- Ca2 Co2 Ga1 Si3 in Amm2: r²SCAN cell volume V (Z = 2) 269.6 Å³
- Cl6 Fr2 Hg1 Pd1 in I4/mmm: r2SCAN+rVV10 cell volume V 590.6 Å³, number of atoms in the cell 20
- Ta2Nb4C3N3 in P3m1: GGA-PBE cell volume V (Z = 1) 131.2 Å³, volume per atom 10.93 Å³
- CsRbH2Br2Cl2 in C2: PET-OMat-S (machine-learned potential) cell volume V 524.6 Å³, number of atoms in the cell 16
- F6 Rb2 Re1 in P-3m1: SevenNet-0 (machine-learned potential) cell volume V 159.4 Å³, number of formula units Z 1, volume per atom 17.71 Å³
- Na3 O12 Os4 in Im-3: r2SCAN+rVV10 cell volume V (38 atoms) 425.6 Å³
- Ca3 In4 O9 in R32: GGA-PBEsol cell volume V (hexagonal axes, Z = 3) 662.0 Å³
- Ti3Zn2Al in P2/m: HSE cell volume V 93.75 Å³, number of atoms in the cell 6
- Ir1 K3 O6 Pb1 in R-3c: r²SCAN cell volume V (hexagonal axes) 1077 Å³, number of atoms in the cell 66
- Ge13 Os4 Sm3 in Pm-3n: r²SCAN cell volume V 748.8 Å³, number of atoms in the cell 40, volume per atom 18.72 Å³
- tetragonal Pb3O4: r²SCAN cell volume V 527.2 Å³, number of formula units Z 4, volume per atom 18.83 Å³
- Cs2LiSbBr6 in Fm-3m: SCAN+rVV10 cell volume V (Z = 4) 1326 Å³